Simulation summary

Within r2SCAN+rVV10, CuGa3Sb2Te2 (P-4m2) is found to have a volume of the unit cell of 221.6 Å³, a number of formula units Z of 1 and a volume per atom of 27.70 Å³.
Within r2SCAN+D3(BJ), the mercury molybdenum oxide HgMoO4 (C2/c, monoclinic) is found to have a volume of the unit cell of 325.4 Å³ and a number of atoms in the cell of 24.